| crystal | space group | functional | absorption of a small sphere in water (400 to 700 nm) [μm²/μm³] | absorption of a small sphere in water (700 to 1350 nm) [μm²/μm³] |
|---|---|---|---|---|
| Pt4Mg5Y9 | P4/mmm | DFT-r2SCAN | 22 | 6.8 |
| As16Te3 | R-3m | r²SCAN+rVV10 | 7.5 | 2.7 |
| RhRu5Ta6 | C2/m | DFT-r2SCAN | 8.0 | 3.8 |
| TmRhGe | Pnma | DFT-r2SCAN | 15 | 6.5 |
| Mo2NbHf | P4/mmm | DFT-r2SCAN | 15 | 3.2 |
| TbTl | Pm-3m | DFT-r2SCAN | 15 | 3.9 |
| Ni6PtB3 | P21/m | DFT-r2SCAN | 17 | 4.7 |
| GaPt2Mg3 | Ibam | DFT-r2SCAN | 22 | 3.5 |
| Mg2Hf2Pt3 | R-3m | DFT-r2SCAN | 23 | 4.9 |
| Ga2MoTa3C2 | P3m1 | DFT-r2SCAN | 13 | 5.1 |
| Ca2LaCu2Al7 | R-3m | DFT-r2SCAN | 15 | 4.4 |
| Bi4Au3MgBa2 | P-4m2 | r²SCAN+rVV10 | 14 | 6.4 |
| Ir2CoScB | P4/mmm | DFT-r2SCAN | 8.6 | 4.0 |
| Ca2Au | Pnma | DFT-r2SCAN | 52 | 6.1 |
| TaTcSi | P-62m | DFT-r2SCAN | 7.0 | 4.6 |
| Zn2MoTi5 | I4/mmm | DFT-r2SCAN | 13 | 5.4 |
| LiY4S5 | I4/m | DFT-r2SCAN | 40 | 9.6 |
| HfGa2 | Imma | DFT-r2SCAN | 10 | 4.0 |
| AlAg3Ca | P6_3/mmc | DFT-r2SCAN | 25 | 3.2 |
| InAu2Ca | Fm-3m | DFT-r2SCAN | 26 | 1.5 |
| γ-CuTi | - | DFT-r2SCAN | 14 | 3.5 |
| Ti4MnIr | P4/mmm | DFT-r2SCAN | 11 | 4.4 |
| Rh4TiMg3 | R-3m | DFT-r2SCAN | 14 | 6.5 |
| Ca3Zn8 | Immm | DFT-r2SCAN | 31 | 2.9 |
| NbZr3Hf2N6 | C2/m | DFT-r2SCAN | 44 | 1.7 |
| Zn2Au2Ba3Sb4 | P-3m1 | r²SCAN+rVV10 | 12 | 1.7 |
| Ba2NiPt3Sb4 | P-4m2 | DFT-r2SCAN | 22 | 8.5 |
| La2Ga3Ge | Pmm2 | DFT-r2SCAN | 14 | 3.6 |
| PdNiLaP2 | P4/nmm | DFT-r2SCAN | 16 | 7.4 |
| GaPt6La2B | I4mm | DFT-r2SCAN | 14 | 3.3 |
| In4Pt3Ba | R-3m | DFT-r2SCAN | 23 | 4.5 |
| AuV6Sb | Pm-3 | DFT-r2SCAN | 11 | 3.3 |